First-principles data

DFT-r2SCAN gives a (10-12) slab of Y3P2Se (No. 164) (Y termination above YP2Se) a vertical relaxation of surface yttrium (negative towards the centre of the slab) of -0.21 Å.
r2SCAN+rVV10 gives a (10-17) slab of Y4Se2S (No. 166) (Y2Se termination above S) a vertical relaxation of surface yttrium (negative towards the centre of the slab) of -0.19 Å and a vertical relaxation of surface selenium (negative towards the centre of the slab) of 0.23 Å.
DFT-r2SCAN gives the (0001) surface of Mg2AuAl (P63/mmc) (ending in Mg over AuAl) a vertical relaxation of surface magnesium (negative towards the centre of the slab) of -0.11 Å.
DFT-r2SCAN predicts that a (100) slab of NiPt3 (No. 123) (half a plane of NiPt termination above 2 Pt) has a vertical relaxation of surface nickel (negative towards the centre of the slab) of -0.31 Å and a vertical relaxation of surface platinum (negative towards the centre of the slab) of -0.48 Å.
r2SCAN+rVV10 predicts that a (100) slab of Gd(NO3)(OH)2 (No. 4) (2 O termination above H) has a vertical relaxation of surface oxygen (negative towards the centre of the slab) of 0.10 Å.
r2SCAN+U predicts that a (110) slab of rocksalt manganese(II) oxide (No. 225) (MnO termination above MnO) has a vertical relaxation of surface oxygen (negative towards the centre of the slab) of -0.09 Å and a vertical relaxation of surface manganese (negative towards the centre of the slab) of -0.11 Å.
DFT-r2SCAN predicts that the (100) surface of YNi4In (F-43m) (ending in half a plane of Y over 2 Ni) has a vertical relaxation of surface yttrium (negative towards the centre of the slab) of -0.21 Å.
r2SCAN+U gives the (10-11) surface of delafossite CoPdO2 (R-3m) (ending in half a plane of Pd over O) a vertical relaxation of surface palladium (negative towards the centre of the slab) of -0.09 Å.